| Compound | Symmetry | Case | Method | Remark | Result |
|---|---|---|---|---|---|
| tetragonal AuMg<sub>4</sub> | I4/mmm, #139 | - | MACE-MPA-0 (machine-learned potential) | - | lowest optical phonon at the zone centre (negative if imaginary) 66.30 cm⁻¹ |
| rhombohedral ordered MgS<sub>0.5</sub>Te<sub>0.5</sub> | R3m, #160 | strained +1.5% in shear between [1-100] and [0001] | DFT-PBEsol | - | lowest optical phonon at the zone centre (negative if imaginary) 25.71 cm⁻¹; mean electronic relative permittivity 5.072; long-wavelength refractive index (mean over directions) 2.252 |
| monoclinic CsRbK<sub>2</sub>Au<sub>2</sub>Sb<sub>2</sub> | Pm, #6 | (001)-plane biaxial strain: -1% | DFT-PBEsol | - | lowest optical phonon at the zone centre (negative if imaginary) 27.56 cm⁻¹ |
| orthorhombic RbAu<sub>2</sub>PSe<sub>4</sub> | I222, #23 | at 1.5 GPa | DFT-r2SCAN | - | lowest optical phonon at the zone centre (negative if imaginary) 12.83 cm⁻¹ |
| rhombohedral Cd<sub>5</sub>ZnSSe<sub>5</sub> | R3, #146 | (0001)-plane biaxial strain: -0.5% | DFT-PBEsol | - | lowest optical phonon at the zone centre (negative if imaginary) 35.53 cm⁻¹ |
| CaTiB4 | P6/mmm | - | DFT-HSE06 | - | lowest optical phonon at the zone centre (negative if imaginary) 217.6 cm⁻¹ |
| trigonal GeSSe | P3m1, #156 | - | r2SCAN+D3(BJ) | - | lowest optical phonon at the zone centre (negative if imaginary) 20.38 cm⁻¹ |
| orthorhombic Zr<sub>4</sub>IrCu | Cmmm, #65 | - | DFT-PBEsol | - | lowest optical phonon at the zone centre (negative if imaginary) 61.14 cm⁻¹ |
| monoclinic Cu<sub>2</sub>CdSiSe<sub>2</sub>Te<sub>2</sub> | C2, #5 | - | SevenNet-0+D3(BJ) (machine-learned potential) | - | lowest optical phonon at the zone centre (negative if imaginary) 28.27 cm⁻¹ |
| trigonal ordered PbSi<sub>0.25</sub>Ge<sub>0.75</sub> | P3m1, #156 | same cell size and shape as Sn<sub>4</sub>SiGe<sub>3</sub> | DFT-HSE06 | - | lowest optical phonon at the zone centre (negative if imaginary) 20.15 cm⁻¹ |
| tetragonal MgMoRu<sub>2</sub> | P4/mmm, #123 | - | DFT-PBEsol | - | lowest optical phonon at the zone centre (negative if imaginary) 116.2 cm⁻¹; resistivity from phonons at 300 K (in the basal plane) 19.13 μΩ cm; resistivity from phonons at 300 K (along c) 47.50 μΩ cm; electron-phonon coupling constant λ 0.868; electrons' mean free path at 300 K 10.03 nm |
| tetragonal ordered Mg<sub>0.5</sub>Zn<sub>0.5</sub>Zr<sub>2</sub> | P4/mmm, #123 | - | DFT-HSE06 | - | lowest optical phonon at the zone centre (negative if imaginary) 84.27 cm⁻¹ |
| rhombohedral Pb<sub>3</sub>GeSi<sub>6</sub> | R3m, #160 | same cell size and shape as Sn<sub>3</sub>GeSi<sub>6</sub> | PET-OMat-S (machine-learned potential) | - | lowest optical phonon at the zone centre (negative if imaginary) 19.35 cm⁻¹ |
| tetragonal Co<sub>2</sub>TaSi<sub>3</sub> | P-4m2, #115 | - | DFT-HSE06 | - | lowest optical phonon at the zone centre (negative if imaginary) 171.2 cm⁻¹ |
| 2H-YCuO<sub>2</sub> | - | -1.6% uniaxial strain parallel to [0001] | DFT-PBEsol | - | lowest optical phonon at the zone centre (negative if imaginary) 30.81 cm⁻¹; mean electronic relative permittivity 5.089; long-wavelength refractive index (mean over directions) 2.256; birefringence (extraordinary less ordinary index) -0.146 |
| tetragonal boron phosphide | P4<sub>2</sub>/mnm, #136 | - | GFN1-xTB (tight binding) | - | lowest optical phonon at the zone centre (negative if imaginary) 70.08 cm⁻¹ |
| rhombohedral ScAlPAs | R3m, #160 | (11-20)-plane biaxial strain: -0.5% | DFT-r2SCAN | - | lowest optical phonon at the zone centre (negative if imaginary) 33.30 cm⁻¹; mean electronic relative permittivity 8.127; long-wavelength refractive index (mean over directions) 2.851 |
| SrCaAuSb | F-43m | -0.75% uniaxial strain along [100] | PET-OMAD-S (machine-learned potential) | - | lowest optical phonon at the zone centre (negative if imaginary) 42.56 cm⁻¹ |
| monoclinic CaOF | C2/m, #12 | - | SevenNet-0 (machine-learned potential) | - | lowest optical phonon at the zone centre (negative if imaginary) 130.2 cm⁻¹ |
| tetragonal CaPtTe | I4<sub>1</sub>md, #109 | - | PET-OMat-S (machine-learned potential) | - | lowest optical phonon at the zone centre (negative if imaginary) 31.77 cm⁻¹ |
| monoclinic CdIn<sub>2</sub>GeSbAs<sub>3</sub> | Cm, #8 | +1.5% strain along [010], no Poisson relaxation | DFT-PBEsol | doubtful: differences from other cells or methods may come from unequal k-meshes, smearings or other settings | lowest optical phonon at the zone centre (negative if imaginary) 41.58 cm⁻¹ |
| triclinic AgSnF<sub>6</sub> | P-1, #2 | - | DFT (LDA) | doubtful | lowest optical phonon at the zone centre (negative if imaginary) 98.56 cm⁻¹ |
| tetragonal LaHfAs | P4/nmm, #129 | - | DFT-PBEsol | - | lowest optical phonon at the zone centre (negative if imaginary) 85.72 cm⁻¹; resistivity from phonons at 300 K (in the basal plane) 29.67 μΩ cm; resistivity from phonons at 300 K (along c) 52.81 μΩ cm; electron-phonon coupling constant λ 0.198; electrons' mean free path at 300 K 8.600 nm |
| tetragonal ZrSi<sub>4</sub>C<sub>5</sub> | I-4, #82 | - | DFT-PBEsol | - | lowest optical phonon at the zone centre (negative if imaginary) 226.1 cm⁻¹ |